Simulation summary

crystal & symmetry & case & measured & method & remark & result \\
\hline
K2NiF4-type Sr2SnO4 & No. 139 & (001) surface plane, O termination above Sr & - & DFT-r2SCAN & - & calculated gap at face 3.47 eV \\
Y-Hg-Ga-Al compound YHgGa2Al & No. 22 & - & - & r2SCAN+D3(BJ)-ATM & - & calculated band gap 0.00 eV \\
Ni-Au-Ag-Sn compound Ni3Au2AgSn2 & No. 38 & - & - & PET-OMat-S (machine-learned potential) & - & lowest optical phonon at the zone centre (negative if imaginary) 33.00 cm⁻¹ \\
sodium copper platinum oxide Na2CuPt2O6 & No. 12 & - & - & r2SCAN+U & - & volume 12.0 Å³/atom \\
Bi2O2Se & No. 139 & n-type conduction & - & HSE06 + SOC & - & highest power factor over relaxation time (with a coefficient of at least 100 microvolt per K, 300 K) 2.2 ×10¹⁰ W/(m K² s); highest power factor over relaxation time (with a coefficient of at least 100 microvolt per K, 600 K) 8.6 ×10¹⁰ W/(m K² s); highest power factor over relaxation time (with a coefficient of at least 100 microvolt per K, 900 K) 30 ×10¹⁰ W/(m K² s) \\
C24H26Cd2N4O10 & No. 2 & (010) surface plane, H (out of HO) termination above H (out of CH2O2), CH (out of CH2), H (out of CH2), Cd, CHO2 (out of CH2O2), O (out of HO) and HN, from the bulk band edges & - & r2SCAN+rVV10 & - & surface electron affinity 2.09 eV \\
amorphous GeSbSe (atomic ratio Ge:Sb:Se = 5:48:47) & - & - & - & r2SCAN+rVV10 & a learned potential made the glass; this method failed its lab check; its conductivities tend to be low & Allen-Feldman thermal conductivity (600 K) 0.168 W/(m K) \\
strontium calcium phosphide SrCaP2 & No. 189 & - & - & r2SCAN+rVV10 and r2SCAN & - & largest shear thickness coupling k2 0.4 %; largest clamped film e31f 0.14 C/m²; largest harvesting figure 0.23 GPa \\
Ba-Pd-Pt compound Ba3PdPt & No. 12 & - & - & DFT-r2SCAN & - & bulk modulus 22 GPa \\
thallium platinum sulfide TlPt2S3 & No. 164 & calculated at 300 K & - & DFT-r2SCAN & - & median speed (heat carriers along the worst direction) 0.73 km/s; median lifetime (heat carriers along the worst direction) 22 ps \\
gadolinium platinum indium silicide GdPt2InSi & No. 129 & - & - & DFT-r2SCAN & - & calculated band gap 0.00 eV \\
niobium manganese silicide Nb2Mn2Si & No. 12 & - & - & DFT-r2SCAN & - & density 7.47 g/cm³; energy above competing phases 44 meV/atom; cohesive energy 5.15 eV/atom; states at Fermi level 0.64 per eV per atom \\
kesterite Cu2ZnGeS4 & No. 82 & (112) surface plane, 3 S (out of 4 S) termination above Cu2ZnGe, from the bulk band edges & - & DFT-HSE06 & - & surface electron affinity 4.47 eV \\
CoVAsO6 & No. 163 & - & - & r2SCAN+U & - & distance to the next valence band of its spin 0.03 eV \\
potassium strontium bismuth oxide KSr3BiO6 & No. 167 & - & - & DFT-r2SCAN & - & volume 16.0 Å³/atom \\
RhV3S6 & P-1 & - & - & r2SCAN+U and PBEsol+U & - & static dielectric constant 28.9 \\
Mo-Rh-Al compound MoRhAl & No. 44 & using the MoRhCu cell parameters & - & HSEsol & - & calculated band gap 0.00 eV \\
barium lutetium oxide Ba3Lu2O6 & No. 139 & n-type conduction & - & r2SCAN + SOC & - & Seebeck coefficient at 300 K (doping 1e+18 per cm³) -545 μV/K; Seebeck coefficient at 300 K (doping 1e+19 per cm³) -347 μV/K; Seebeck coefficient at 300 K (doping 1e+20 per cm³) -151 μV/K; Seebeck coefficient at 300 K (doping 1e+21 per cm³) -21 μV/K \\
rubidium magnesium mercury fluoride Rb2Mg3HgF12 & No. 166 & - & - & DFT-r2SCAN & - & effective density of valence states at 300 K 6.8e+20 per cm³; distance to the next valence band of its spin 0.00 eV; distance to the valence top of the other spin 0.05 eV \\
zirconium nickel germanide ZrNi3Ge2 & No. 194 & - & - & DFT-PBEsol & without LO-TO splitting & highest zone-center phonon 313 cm-1 \\
Co-Ru-Sn compound Co2RuSn & No. 225 & - & - & DFT-HSE06 & - & volume 14.4 Å³/atom \\
tetragonal PdS(001) on top of stannite Cu2CdGeTe4(001) & - & - & - & r2SCAN+rVV10 with HSE06 band edges & - & valence offset (film less substrate) -0.621 eV; conduction offset (film less substrate) -0.265 eV \\
MnNi6As & P4/mmm & - & - & DFT-r2SCAN & - & elastic constant (C11) 330 GPa; elastic constant (C12) 94.9 GPa; elastic constant (C13) 147 GPa; elastic constant (C33) 278 GPa; elastic constant (C44) 111 GPa; elastic constant (C66) 55.3 GPa \\
Zn2Sb6Te4Se5S2 & P-3m1 & - & - & DFT-HSE06 & - & calculated least direct gap 0.65 eV; calculated band gap with spin-orbit coupling 0.41 eV \\
Na2S5 & Pnma & - & - & DFT-HSE06 & - & calculated band gap 2.80 eV \\
Cu2ZnGeS3Te & No. 8 & - & - & SevenNet-l3i5+D3(BJ) (machine-learned potential) & - & lowest optical phonon at the zone centre (negative if imaginary) 59.09 cm⁻¹ \\
ScPTe & No. 62 & - & - & DFT-r2SCAN & - & field gradient Vzz (Te) 5.87 ×10²¹ V/m²; field gradient's asymmetry (Te) 0.28 \\
titanium selenide Ti3Se5 & No. 15 & +2.4% [010] uniaxial strain & - & PET-OMat-S (machine-learned potential) & - & energy relative to the unstrained cell 3.556 meV/atom; uniaxial stress, positive in tension 2.305 GPa \\
wurtzite BeO & No. 186 & -1.5% [0001] uniaxial strain & unstrained BeO (bromellite, P63mc): highest zone-centre phonon = 1097 cm⁻¹ (Raman) & DFT-r2SCAN & without LO-TO splitting & highest zone-center phonon 895 cm-1 \\
C4H12CaO10 & No. 2 & (001) surface plane, a half layer of O termination above 2 H & - & r2SCAN+rVV10 & - & outer atoms move out from slab middle (O) 0.13 Å \\
gold carbide Au3C & No. 166 & - & - & r2SCAN+rVV10 & - & density of states within about 0.4 eV of the Fermi level 0.429 states/eV per atom \\
CaAl2SiO6 & No. 9 & calculated at 600 K & - & DFT-r2SCAN & - & frequency below which heat is carried in 100 nm grains (50%) 107 cm-1; frequency below which heat is carried in 100 nm grains (90%) 385 cm-1 \\